DFT results

AlPO4 (Cmcm) | DFT (r2SCAN) | unit cell volume (Z = 4): 248.9 Å³